Simulation summary

Task: estimate the DFT-r2SCAN result for B2NP (space group P3m1) (+1.5% (0001) biaxial strain, out-of-plane dimension fixed).
Answer: theoretical electronic band gap 0.83 eV

Task: estimate the GW (G0W0@PBE) result for tetragonal GeO2.
Answer: theoretical electronic band gap 3.61 eV
As measured, it has a band gap of 4.6 eV (rutile).

Task: estimate the DFT-HSE06 result for 2H-LiNbS2 (uniaxial strain ε = -0.5% along [0001]).
Answer: theoretical electronic band gap 1.15 eV

Q: What does DFT-HSE06 give for Ag3PO4 (space group Cm)?
A: The theoretical electronic band gap is 1.67 eV.

Task: estimate the GW (G0W0@PBEsol) result for Cu2O (space group Pn-3m) (+1.5% strain along [001], no Poisson relaxation).
Answer: theoretical electronic band gap 1.31 eV
In experiments on unstrained Cu2O (Pn-3m), the band gap is 2.0 eV (0 K).

Task: estimate the optB86b-vdW result for CuPtTe3 (space group R3m).
Answer: theoretical electronic band gap 0.00 eV

Q: What does GW (G0W0@PBE) give for Bi2Te3 (space group R-3m)?
A: The theoretical electronic band gap is 0.46 eV.
Measurements on it find a band gap of 0.15 eV (300 K).

Q: What does rev-vdW-DF2 give for TiRh2In (space group Fm-3m) (cell parameters taken from TiCu2In)?
A: The theoretical electronic band gap is 0.00 eV.

Q: What does DD-r2SCANH with spin-orbit coupling give for CsCaCl3 (space group R-3c)?
A: The theoretical electronic band gap is 8.84 eV.

Task: estimate the an optimally tuned hybrid with spin-orbit coupling result for Ca3PbSe4 (space group I4/mmm).
Answer: theoretical electronic band gap 1.33 eV

Q: What does DFT-HSE06 give for LiBePdBr5 (space group C2/m)?
A: The theoretical electronic band gap is 1.93 eV.

Q: What does DFT-PBEsol give for B3 ZnO ((001) biaxial strain, ε = +2%)?
A: The theoretical electronic band gap is 0.53 eV.
As measured, unstrained ZnO (zinc blende, F-43m) has a band gap of 3.27 eV.